First-principles data

| compound | space group | theory | ⟨q<sub>Bader</sub>⟩(Hf) [e] | ⟨q<sub>Bader</sub>⟩(Zn) [e] | ⟨q<sub>Bader</sub>⟩(C) [e] |
|---|---|---|---|---|---|
| Hf<sub>4</sub>ZnC<sub>2</sub> | No. 63 | r2SCAN meta-GGA | 1.55 | -1.69 | -2.25 |